Si: silicon with 1 C and 2 In added, and 2 Si removed, structure b70085 was studied in PBEsol, where its energy relative to the starting structure equals -1.30 eV.